We ran r²SCAN on Al8N2AsP3Sb2 [C2, no. 5] and found that its average distance from the Al site to its first coordination shell is 1.948 angstrom.